Simulation summary

TiV5C6 (C2/m, monoclinic); r²SCAN, harmonic; ratio of the lowest phonon gap's upper edge to its lower (1 if there is no gap) by r2SCAN 1.55; zero-point energy by r2SCAN 79.8 meV per atom; vibrational entropy at 298 K by r2SCAN 174 J/(mol K)
VNi4Ga (P-1, triclinic); PBEsol+DMFT; electronic heat capacity coefficient γ 13.668 mJ/(mol K²)
CrRh12Pt3 (P4/mmm, tetragonal); DFT (r2SCAN); energy above hull 27 meV/atom; cohesive energy 5.42 eV/atom; states at Fermi level 1.19 per eV per atom; unenhanced Sommerfeld coefficient 44.8 mJ/(mol K²); density 13.91 g/cm³; formation energy with spin-orbit coupling -0.063 eV/atom
CuS2BrO8 (C2/m); r²SCAN+rVV10; energy above hull 86 meV/atom; cohesive energy 3.84 eV/atom; states at Fermi level 0.26 per eV per atom; unenhanced Sommerfeld coefficient 7.4 mJ/(mol K²); density 3.15 g/cm³
amorphous NiSiN (atomic ratio Ni:Si:N = 55:14:31); DFT (r2SCAN) (remark: a learned potential made the glass); states at Fermi level 0.52 per eV per atom; bare Sommerfeld coefficient 1.4 ×10⁻⁴ k_B/K per atom
Ti2TaRh (P4/mmm, tetragonal); DFT (r2SCAN); energy above hull 43 meV/atom; cohesive energy 6.15 eV/atom; states at Fermi level 0.85 per eV per atom; unenhanced Sommerfeld coefficient 8.04 mJ/(mol K²); density 9.85 g/cm³; formation energy with spin-orbit coupling -0.463 eV/atom
Nb6IrAl (Pm-3, cubic); PBEsol+DMFT; electronic heat capacity coefficient γ 18.592 mJ/(mol K²)
Pa2CoC2 (I4/mmm, tetragonal); DFT (r2SCAN); energy above hull 0.0 meV/atom; cohesive energy 7.02 eV/atom; states at Fermi level 0.51 per eV per atom; unenhanced Sommerfeld coefficient 6.00 mJ/(mol K²); density 11.73 g/cm³; formation energy with spin-orbit coupling -0.516 eV/atom